Simulation summary

At the r2SCAN+rVV10 level, I-42d CaGeN2(001) on P63mc ZnO(11-20) shows an interface separation energy of 2.76 J/m², a minimum atom–atom distance between film and substrate of 1.87 Å and an interface dipole barrier of -1.72 eV. At the r2SCAN+rVV10 level, hexagonal CdSe (0001)B/cubic InAs (111)A shows an interface separation energy of 1.60 J/m², a minimum atom–atom distance between film and substrate of 2.54 Å and an interface dipole barrier of 0.61 eV. According to r2SCAN+rVV10, R-3m GeSb2Te4(0001) on P-3m1 BaMg2Bi2(0001) has an interface separation energy of 0.430 J/m² and a minimum atom–atom distance between film and substrate of 3.01 Å. According to r2SCAN+rVV10, tetragonal InGaAs<sub>2</sub> (100) [zincblende (110)]/monoclinic ZnWO<sub>4</sub> (110) has an interface separation energy of 0.674 J/m², a minimum atom–atom distance between film and substrate of 1.85 Å and an interface dipole barrier of -1.13 eV. At the r2SCAN+rVV10 level, Fm-3m VH2(111) on C2/c Y2MoO6(110) (remark: this method failed a lab check: work of separation) shows an interface separation energy of 0.40 J/m². At the r2SCAN+rVV10 level, F-43m AlSb(110) on F-43m YNiSb(110) shows an interface separation energy of 1.86 J/m², a minimum atom–atom distance between film and substrate of 2.70 Å and an interface dipole barrier of 0.54 eV. According to r2SCAN+rVV10, cubic SrSe (100)/rhombohedral Bi<sub>2</sub>Te<sub>3</sub> (0001) has an interface separation energy of 0.305 J/m², a minimum atom–atom distance between film and substrate of 3.54 Å and an interface dipole barrier of -0.277 eV. According to r2SCAN+rVV10, trigonal boria-structured B<sub>2</sub>O<sub>3</sub> (01−11) covered by Ru (0001) (remark: this method failed a lab check: a work of adhesion's change between two substrates) has a work of interfacial separation per unit area of 0.650 J/m², an adhesion work (no more than twice the surface energy of the metal) of 0.650 J/m² and a contact angle of 143 deg.